Computed values

Task: estimate the DFT (PBEsol) result for Ti in P6/mmm (+2.25% shear strain between [11-20] and [0001]).
Answer: electron-phonon mass enhancement parameter λ 0.478 and mean free path le of conduction electrons at 300 K 3.133 nm
When unstrained Ti (hcp, P63/mmc) is measured, the electron–phonon coupling constant is 0.38.